Simulation summary

trigonal nickel disulfide (NiS2) (space group P-3m1, no. 164), on the lattice of NiSe2
functional: PBEsol+DMFT
electronic specific-heat coefficient γ: 4.590 mJ/(mol K²)

ZrTiB4 (space group P6/mmm)
functional: PBEsol+DMFT
electronic specific-heat coefficient γ: 1.710 mJ/(mol K²)

tetragonal La3Ni2N3P2(100) surface (space group I4/mmm, no. 139), 5.7 Å film
functional: PBEsol+DMFT
electronic specific-heat coefficient γ: 4.94 mJ/(mol K²)

trigonal Ta3ZrVN5 (space group P3m1, no. 156), on the lattice of Ta3NbVN5
functional: PBEsol+DMFT
electronic specific-heat coefficient γ: 5.79 mJ/(mol K²)

rhombohedral Ba2CoGa (space group R3m, no. 160), -0.5% uniaxial strain along [11-20]
functional: PBEsol+DMFT
electronic specific-heat coefficient γ: 11.300 mJ/(mol K²)

orthorhombic Ti4PtZn (space group Cmmm, no. 65), on the lattice of Hf4PtZn
functional: PBEsol+DMFT
electronic specific-heat coefficient γ: 19.350 mJ/(mol K²)

tetragonal dinickel nitride (Ni2N) (space group P4_2/mnm, no. 136)
functional: PBEsol+DMFT
electronic specific-heat coefficient γ: 12.225 mJ/(mol K²)

B20 manganese monosilicide (MnSi), at 5 GPa
functional: PBEsol+DMFT
electronic specific-heat coefficient γ: 9.794 mJ/(mol K²)
experiment: MnSi (P213) at ambient pressure: Sommerfeld coefficient 36 mJ/(mol K²) (from C/T extrapolated to 0 K)

Ni6SnTe2 (space group I4mm)
functional: PBEsol+DMFT
electronic specific-heat coefficient γ: 19.395 mJ/(mol K²)

monoclinic Ti2WS4Se2 (space group Cm, no. 8)
functional: PBEsol+DMFT
electronic specific-heat coefficient γ: 11.304 mJ/(mol K²)

monoclinic Ta2MoCN2 (space group Pm, no. 6)
functional: PBEsol+DMFT
electronic specific-heat coefficient γ: 2.244 mJ/(mol K²)

tetragonal CoCu2Ni2 (space group I4mm, no. 107)
functional: PBEsol+DMFT
electronic specific-heat coefficient γ: 68.25 mJ/(mol K²)

rhombohedral dititanium nitride (Ti2N) (space group R-3m, no. 166), on the lattice of Mo2N
functional: PBEsol+DMFT
electronic specific-heat coefficient γ: 10.482 mJ/(mol K²)

tetragonal Cu2STe (space group P-4m2, no. 115)
functional: PBEsol+DMFT
electronic specific-heat coefficient γ: 5.052 mJ/(mol K²)

rhombohedral ScVN2 (space group R-3m, no. 166)
functional: PBEsol+DMFT
electronic specific-heat coefficient γ: 7.256 mJ/(mol K²)

trigonal Ta2RuV2N5 (space group P3m1, no. 156)
functional: PBEsol+DMFT
electronic specific-heat coefficient γ: 12.20 mJ/(mol K²)

trigonal SrRu2O6 (space group P-31m, no. 162), +0.75% biaxial strain in the (11-20) plane
functional: PBEsol+DMFT
electronic specific-heat coefficient γ: 9.675 mJ/(mol K²)

cubic Ta2CrFe (space group Pm-3m, no. 221)
functional: PBEsol+DMFT
electronic specific-heat coefficient γ: 9.800 mJ/(mol K²)

Sn2TiTe2Se4 (space group C2/m), -3% biaxial strain in the (001) plane, other dimensions held
functional: PBEsol+DMFT
electronic specific-heat coefficient γ: 9.279 mJ/(mol K²)

tetragonal Ta3Pd2 (space group I4/mmm, no. 139), -2% biaxial strain in the (001) plane
functional: PBEsol+DMFT
electronic specific-heat coefficient γ: 8.360 mJ/(mol K²)

Hf2Co6B, (111) slab, about 9 Å thick (on the ordered crystal's own axes), with Fe for the outermost Co
functional: PBEsol+DMFT
electronic specific-heat coefficient γ: 128.61 mJ/(mol K²)

tetragonal TaVPd2Si4 (space group P4/mmm, no. 123)
functional: PBEsol+DMFT
electronic specific-heat coefficient γ: 11.496 mJ/(mol K²)

Y2Ni2Ga (space group Immm)
functional: PBEsol+DMFT
electronic specific-heat coefficient γ: 8.290 mJ/(mol K²)

hexagonal Mg2FeGa3(10-10) surface (space group P6_3/mmc, no. 194), 9.0 Å film
functional: PBEsol+DMFT
electronic specific-heat coefficient γ: 27.360 mJ/(mol K²)

IrRuO4 (space group P21/c), 1 + 1 superlattice
functional: PBEsol+DMFT
electronic specific-heat coefficient γ: 13.902 mJ/(mol K²)

tetragonal FeRhAl2(110) surface (space group P4/mmm, no. 123), 8.2 Å film
functional: PBEsol+DMFT
electronic specific-heat coefficient γ: 50.76 mJ/(mol K²)

V (space group Im-3m)
functional: PBEsol+DMFT
electronic specific-heat coefficient γ: 5.573 mJ/(mol K²)
experiment: Sommerfeld coefficient 9.82 mJ/(mol K²)

trigonal CoNi2 (space group P-3m1, no. 164)
functional: PBEsol+DMFT
electronic specific-heat coefficient γ: 53.19 mJ/(mol K²)

cubic BaSrNb2O6 (space group Fm-3m, no. 225), at 2.5 GPa
functional: PBEsol+DMFT
electronic specific-heat coefficient γ: 8.10 mJ/(mol K²)

orthorhombic CoNi4 (space group Immm, no. 71)
functional: PBEsol+DMFT
electronic specific-heat coefficient γ: 110.50 mJ/(mol K²)

tetragonal Ni3Au4 (space group I4/mmm, no. 139), +2.4% uniaxial strain along [100], other dimensions held
functional: PBEsol+DMFT
electronic specific-heat coefficient γ: 37.828 mJ/(mol K²)

TiPd5Sb (space group P4/mmm)
functional: PBEsol+DMFT
electronic specific-heat coefficient γ: 7.420 mJ/(mol K²)